Simulation summary

Sc2AgAu2Zn3 [P-4m2] by r2SCAN meta-GGA => states at Fermi level with spin-orbit coupling 0.48 per eV per atom
alpha-aluminum(III) oxide, Cl at the O position (Cl_O) by r2SCAN with HSE06 band edges (remark: further charges may be stable) => unpaired electrons (charge +1) 0.00, unpaired electrons (charge 0) 1
Au1 Br1 S3 [P1] by r2SCAN+rVV10 => field gradient Vzz (Br) 33.3 ×10²¹ V/m², field gradient's asymmetry (Br) 0.13, quadrupole coupling size (Br) 248 MHz, highest NQR line (Br) 125 MHz
scheelite-type calcium wolframate by r2SCAN meta-GGA => distance to the next valence band 0.00 eV
D022 tantalum trialuminide by r2SCAN meta-GGA => density 6.95 g/cm³, energy above competing phases -119 meV/atom, cohesive energy 5.05 eV/atom, states at Fermi level 0.16 per eV per atom [experimental value: density = 7.02 g/cm³ (given as specific gravity), cohesive energy = 4.79 eV per atom (DO22, derived from heat of formation)]
Cs4PbSn3Cl12 [Im-3m] by r2SCAN+SOC => valence spin splitting 0.00 meV, valence spin splitting coefficient α 0.00 eV Å, conduction spin splitting 0.00 meV, conduction spin splitting coefficient α 0.00 eV Å
Mg3 Pd4 Zn2 [P-3m1] by DFT (PBEsol) => resistivity at 300 K 9.1 μΩ cm
H2 O8 Se2 Zn1 [P21/c], holes by HSE06+SOC (remark: The holes are so heavy that they may hop rather than move in bands, which the calculation assumes) => Seebeck coefficient at 300 K (doping 1e+18 per cm³) 721 μV/K, Seebeck coefficient at 300 K (doping 1e+19 per cm³) 523 μV/K, Seebeck coefficient at 300 K (doping 1e+20 per cm³) 327 μV/K, Seebeck coefficient at 300 K (doping 1e+21 per cm³) 148 μV/K
PaTeClO6 [Imma] by r2SCAN shifted to the HSE06 gap => refractive index at long wavelengths 1.82, electronic permittivity 3.30, refractive index at 589 nm 1.86, birefringence at long wavelengths 0.116, birefringence at 589 nm 0.119, Abbe number 29
Sn1 Zn2 Zr2 [Fdd2] by r2SCAN meta-GGA => density 7.52 g/cm³, energy above competing phases 103 meV/atom, cohesive energy 3.90 eV/atom, states at Fermi level 0.73 per eV per atom
Ba3 Co3 O14 P2 Te1 [P321] by r2SCAN+U => rms displacement at 298 K (Ba, c) 0.097 Å, rms displacement at 298 K (Ba, perpendicular to c) 0.095 Å, rms displacement at 298 K (Co, c) 0.085 Å, rms displacement at 298 K (Co, perpendicular to c) 0.095 Å, rms displacement at 298 K (P, c) 0.078 Å, rms displacement at 298 K (P, perpendicular to c) 0.082 Å
Hf2 S6 Sn1 [P-31m] by r2SCAN+D3(BJ) => hole mass (harmonic mean over directions) 0.856 m_e